First-principles data

Compound & Symmetry & Case & Functional & Remark & Result \\
\hline
InRhNbLi & F$\bar{4}$3m & - & r²SCAN & - & elastic constant (C11) 212 GPa; elastic constant (C12) 118 GPa; elastic constant (C44) 91.3 GPa \\
Bi4As3Se & Pm & - & r²SCAN+rVV10 & - & mean Bader basin volume (Bi) 27.4 Å³; mean Bader basin volume (As) 27.5 Å³; mean Bader basin volume (Se) 29.3 Å³ \\
Ruddlesden-Popper Sr2TiO4 & I4/mmm & at 300 K & r²SCAN & - & cubic forces at classical thermal displacements percent of harmonic 14; four phonon percent of heat carrying phonons scattering 11; tunnelling percent of conductivity 8 \\
tetragonal Cu$_3$O$_8$Pb$_2$SmSr$_2$ & P4/mmm, tetragonal & - & r²SCAN+U & - & electrons per atom (filled shells, Pb 6s) 1.8; band centre from the valence band top (filled shells, Pb 6s) -6.65 eV; electrons per atom (filled shells, Pb 6p) 1.2; band centre from the valence band top (filled shells, Pb 6p) -3.22 eV; electrons per atom (filled shells, Sm 5d) 1.3; band centre from the valence band top (filled shells, Sm 5d) -3.67 eV \\
TlCoCl3 & P63/mmc & (10-10) surface, 5.9 Å film & HSE06 & - & largest spin moment on one atom 2.701 μB \\
tetragonal YPO$_{4}$ & - & Ho$_\text{Y}$ center, growth conditions giving the lowest defect formation energy & r²SCAN with HSE06 band edges & - & formation energy with Fermi level in mid gap 0.13 eV \\
Al$_{2}$Zn$_{3}$ & R$\bar{3}$m & - & r²SCAN & - & width of hyperbolic range 0.00 eV; mean interband ε2 from 800 to 2500 nm 73 \\
AlInCu$_{2}$Se$_{4}$ & I$\bar{4}$ & +0.75% (001) biaxial strain & LDA & - & theoretical smallest direct gap 0.295 eV \\
Al$_{3}$AsSb$_{2}$ & I$\bar{4}$m2 & under uniaxial strain of +3% in the [001] direction & PET-OMat-S+D3(BJ) (machine-learned potential) & - & volume 27.2 Å³/atom \\
CuLa$_{3}$GeSe$_{7}$ & P6$_{3}$ & Ge$_\text{La}$ center & r²SCAN+rVV10 with HSE06 band edges & further charges may be stable & transition level above valence band (0/-1) 0.10 eV; transition level below conduction band (0/-1) 2.04 eV \\
Pd$_{6}$WV & P$\bar{6}$m2 & - & r²SCAN & - & bulk modulus 210 GPa \\
FeMnB & P4/mbm & - & r²SCAN & - & shear modulus 155 GPa; Young's modulus 359 GPa \\